monoclinic FeIr2 (space group C2/m, no. 12), magnetic ordering: UUD by LDA → total magnetic moment per atom 0.08 μB per atom
Tl3NbS4 (space group I-43m) by r2SCAN+rVV10 → C11 58.1 GPa, C12 12.6 GPa, C44 2.1 GPa
Na3NiOs2O9 (space group P-3m1) by r2SCAN+U → nickel 3d density of states at the Fermi energy per eV per nickel atom 0.051, osmium 5d density of states at the Fermi energy per eV per osmium atom 0.59, oxygen 2p density of states at the Fermi energy per eV per oxygen atom 0.15
hexagonal Al3FeSn2Zr3 (space group P-62m, no. 189) by r2SCAN → zirconium 4d density of states at the Fermi energy per eV per zirconium atom 0.77, iron 3d density of states at the Fermi energy per eV per iron atom 0.75, aluminum 3p density of states at the Fermi energy per eV per aluminum atom 0.14, tin 5s density of states at the Fermi energy per eV per tin atom 0.008, tin 5p density of states at the Fermi energy per eV per tin atom 0.078